We ran r²SCAN+rVV10 on Li2CdSe2 in P-4m2 and found that its volume of the unit cell is 109.5 Å³ and its number of formula units Z is 1.